rhombohedral Zn₂P₂Se₆ (zinc phosphorus triselenide) (R3̄) was studied in r²SCAN+rVV10 (remark: without LO-TO splitting), where its top optical phonon equals 482 cm⁻¹.
triclinic Nd₂Cu(SO₄)₂(TeO₃)₂ (P1̄) was studied in r²SCAN+U (remark: 4f levels left out), where its energy above hull equals 0.0 meV/atom, its density equals 5.00 g/cm³, its net moment without 4f moments equals 0.00 μB per formula unit and its formation energy with spin-orbit coupling equals -2.061 eV/atom.
Within r2SCAN, monoclinic Pa₅Zn (C2/m) is found to have a volume of 23 Å³ per atom.
Within r2SCAN, tetragonal NbPdGe (I4/mmm) is found to have a volume of 16 Å³ per atom.
Within PBEsol+DMFT, Hf2Fe7 (C2/m) (+3.38% shear strain between [100] and [010]) is found to have a largest lasting moment of a d shell in the paramagnet of 1.526 μB, a largest instantaneous moment of a d shell of 2.252 μB and a mass enhancement of the quasiparticles of 2.955.
Within r2SCAN, tetragonal LaFe₉Si₄ (I4/mcm) is found to have a mean Bader basin volume (La) of 20.4 Å³, a mean Bader basin volume (Fe) of 12.0 Å³ and a mean Bader basin volume (Si) of 15.3 Å³.
cubic CaB₆ (calcium hexaboride) (Pm3̄m) was studied in PBE+D3, where its energy of formation equals -0.4 eV per atom. In experiments on CaB6 (Pm-3m), the formation enthalpy is -28.6 kcal/mol (298 K).
orthorhombic Hf₂TaTiN₂ (Amm2) (on the lattice of Hf2ZrTiN2) was studied in LDA, where its density of states within about 0.2 eV of the Fermi level equals 0.443 states/eV per atom.